DFT results

| Crystal | Symmetry | Theory | Result | measured |
|---|---|---|---|---|
| grumiplucite (Bi$_{2}$HgS$_{4}$) | - | r2SCAN+rVV10 shifted to the HSE06 gap | long-wavelength refractive index 3.17; electronic contribution to the dielectric constant 10.1; optical constant n at 589 nm 3.69; long-wavelength refractive-index anisotropy 0.112; Δn(589 nm) 0.144; direct-transition absorption onset at α = 1 × 10⁴ cm⁻¹ 2.21 eV | - |
| YTiNbO$_{6}$ | P$\bar{3}$1c, no. 163 | r2SCAN shifted to the HSE06 gap | long-wavelength refractive index 2.14; electronic contribution to the dielectric constant 4.57; optical constant n at 589 nm 2.20; long-wavelength refractive-index anisotropy 0.135; Δn(589 nm) 0.150; Abbe number (ν$_{d}$) 27 | - |
| MgAu$_{2}$O$_{4}$ | I4$_{1}$/a, no. 88 | r2SCAN shifted to the HSE06 gap | long-wavelength refractive index 2.52; electronic contribution to the dielectric constant 6.37; optical constant n at 589 nm 2.67; long-wavelength refractive-index anisotropy 0.166; Δn(589 nm) 0.186; Abbe number (ν$_{d}$) 13 | - |
| NpO$_{2}$Cl$_{2}$ | Pnma, no. 62 | r2SCAN shifted to the HSE06 gap | long-wavelength refractive index 2.01; electronic contribution to the dielectric constant 4.06; optical constant n at 589 nm 2.13; long-wavelength refractive-index anisotropy 0.286; Δn(589 nm) 0.428; direct-transition absorption onset at α = 1 × 10⁴ cm⁻¹ 2.73 eV | - |
| C$_{8}$H$_{12}$N$_{12}$ | P2$_{1}$/c, no. 14 | r2SCAN+rVV10 shifted to the HSE06 gap | long-wavelength refractive index 1.80; electronic contribution to the dielectric constant 3.24; optical constant n at 589 nm 1.89; long-wavelength refractive-index anisotropy 0.271; Δn(589 nm) 0.376; Abbe number (ν$_{d}$) 9.7 | - |
| Ba$_{5}$Fe$_{3}$F$_{19}$ | I4/m, no. 87 | r2SCAN+U shifted to the HSE06 gap | long-wavelength refractive index 1.55; electronic contribution to the dielectric constant 2.39; optical constant n at 589 nm 1.56; long-wavelength refractive-index anisotropy 0.002; Δn(589 nm) 0.002; Abbe number (ν$_{d}$) 59 | - |
| InF (indium(I) fluoride) | P6$_{3}$/m, no. 176 | r2SCAN+rVV10 shifted to the HSE06 gap | long-wavelength refractive index 2.68; electronic contribution to the dielectric constant 7.18; optical constant n at 589 nm 3.70; long-wavelength refractive-index anisotropy 0.658; Δn(589 nm) 2.290; direct-transition absorption onset at α = 1 × 10⁴ cm⁻¹ 1.99 eV | - |
| β-mercury diiodide | - | r2SCAN+rVV10 shifted to the HSE06 gap | long-wavelength refractive index 2.30; electronic contribution to the dielectric constant 5.29; optical constant n at 589 nm 2.45; long-wavelength refractive-index anisotropy 0.347; Δn(589 nm) 0.445; Abbe number (ν$_{d}$) 10 | HgI2 (P42/nmc): refractive index = 2.5 (at 589 nm); HgI2 (tetragonal, P42/nmc): size of the birefringence = 0.293 (at 589 nm) |
| FrRb$_{2}$H$_{3}$ | P$\bar{3}$m1, no. 164 | r2SCAN+rVV10 shifted to the HSE06 gap | long-wavelength refractive index 1.69; electronic contribution to the dielectric constant 2.87; optical constant n at 589 nm 1.76; long-wavelength refractive-index anisotropy 0.003; Δn(589 nm) 0.006; Abbe number (ν$_{d}$) 14 | - |
| SrSn(AsO$_{4}$)$_{2}$ | P$\bar{3}$, no. 147 | r2SCAN shifted to the HSE06 gap | long-wavelength refractive index 1.76; electronic contribution to the dielectric constant 3.11; optical constant n at 589 nm 1.79; long-wavelength refractive-index anisotropy 0.026; Δn(589 nm) 0.027; Abbe number (ν$_{d}$) 47 | - |
| Co(AsF3)2(AsF6)2 | P21/c | r2SCAN+U+rVV10 shifted to the HSE06 gap | long-wavelength refractive index 1.50; electronic contribution to the dielectric constant 2.24; optical constant n at 589 nm 1.51; long-wavelength refractive-index anisotropy 0.010; Δn(589 nm) 0.010; Abbe number (ν$_{d}$) 64 | - |
| Y$_{2}$SeS$_{2}$ | Immm, no. 71 | r2SCAN+rVV10 shifted to the HSE06 gap | long-wavelength refractive index 2.37; electronic contribution to the dielectric constant 5.62; optical constant n at 589 nm 2.53; long-wavelength refractive-index anisotropy 0.113; Δn(589 nm) 0.151; Abbe number (ν$_{d}$) 11 | - |
| RbBaPdF$_{6}$ | Imma, no. 74 | r2SCAN shifted to the HSE06 gap | long-wavelength refractive index 1.62; electronic contribution to the dielectric constant 2.64; optical constant n at 589 nm 1.70; long-wavelength refractive-index anisotropy 0.178; Δn(589 nm) 0.321; Abbe number (ν$_{d}$) 8.1 | - |
| ZnMnSiO$_{4}$ | Cmcm, no. 63 | r2SCAN+U shifted to the HSE06 gap | long-wavelength refractive index 1.80; electronic contribution to the dielectric constant 3.24; optical constant n at 589 nm 1.82; long-wavelength refractive-index anisotropy 0.036; Δn(589 nm) 0.037; Abbe number (ν$_{d}$) 46 | - |
| BaCaGaF$_{7}$ | P2/c, no. 13 | r2SCAN shifted to the HSE06 gap | long-wavelength refractive index 1.49; electronic contribution to the dielectric constant 2.23; optical constant n at 589 nm 1.50; long-wavelength refractive-index anisotropy 0.010; Δn(589 nm) 0.011; Abbe number (ν$_{d}$) 100 | - |
| Sc(O$_{2}$)(PO$_{4}$) | P2$_{1}$/c, no. 14 | r2SCAN shifted to the HSE06 gap | long-wavelength refractive index 1.52; electronic contribution to the dielectric constant 2.31; optical constant n at 589 nm 1.54; long-wavelength refractive-index anisotropy 0.060; Δn(589 nm) 0.062; Abbe number (ν$_{d}$) 41 | - |